DFT results

## 4H-carborundum, interstitial N diffusion, 1- charge state
DFT (r2SCAN) results
remark: this method missed its lab check
(0 0 1) in-plane migration barrier: 2.48 eV

## zinc-blende indium monophosphide (F-43m), interstitial N diffusion, 1+ charge state, unpaired electrons: 2
DFT (r2SCAN) results
remark: If the spin changes on the way, to 0 unpaired electrons, the barrier in r2SCAN could be as low as 1.08 eV; If the spin changes on the way, to 0 unpaired electrons, the barrier in HSE06 could be as low as 1.18 eV
3D migration energy barrier E_m: 1.56 eV

## MoS2 (P63/mmc), Pt migration by the interstitial mechanism, bulk 2H, charge 0
DFT (r2SCAN) results
remark: r2SCAN's barrier changed by -0.10 eV from the smaller supercell to the larger, so it may not be converged in the cell's size
energy barrier for migration within the (0 0 1) plane: 1.10 eV

## orthorhombic disilicon dinitride oxide (Cmc21), interstitial Cr diffusion, 1+ charge state, unpaired electrons: 5
hybrid DFT (HSE06) results
E_mig along [0 0 1]: 0.34 eV

## zircon-type ZrSiO4 (I41/amd), interstitial C diffusion, 4+ charge state
DFT (r2SCAN) results
E_mig along [0 0 1]: 2.14 eV
migration barrier ΔE_m in all three dimensions (upper limit): 2.83 eV

## rhombohedral tetraaluminium tricarbide (R-3m), Al vacancy (V_Al) diffusion, ion charge: 3, path: the easiest
r2SCAN on a learned potential's paths results
migration barrier: 0.75 eV

## GeO2 (P42/mnm), N migration by the interstitial mechanism, rutile, charge +1
hybrid DFT (HSE06) results
3D migration energy barrier E_m: 0.95 eV

## Co6Nb7 mu phase, Co vacancy (V_Co) diffusion, path: the easiest
r2SCAN on a learned potential's paths results
migration barrier: 1.57 eV

## GaP (F-43m), Co migration by the interstitial mechanism, zinc-blende, charge 0, unpaired electrons: 1
hybrid DFT (HSE06) results
remark: The search reached its limit of time before it had tried every likely hop, so a lower path is likelier than usual
3D migration energy barrier E_m: 0.36 eV

## wurtzite zinc monoxide, interstitial Cr diffusion, 3+ charge state, unpaired electrons: 3
RPA+ on HSE06's orbitals results
remark: this method missed its lab check
(0 0 1) in-plane migration barrier: 1.45 eV

## zinc-blende gallium monoarsenide (F-43m), interstitial Zr diffusion, 2+ charge state, unpaired electrons: 2
hybrid DFT (HSE06) results
remark: The search reached its limit of time before it had tried every likely hop, so a lower path is likelier than usual; If the spin changes on the way, to 0 unpaired electrons, the barrier in r2SCAN could be as low as 1.20 eV; If the spin changes on the way, to 0 unpaired electrons, the barrier in HSE06 could be as low as 1.32 eV
3D migration energy barrier E_m: 1.93 eV

## AlAs, P migration by the interstitial mechanism, zinc-blende, charge +1
RPA+ on HSE06's orbitals results
energy barrier for migration in three dimensions: 0.82 eV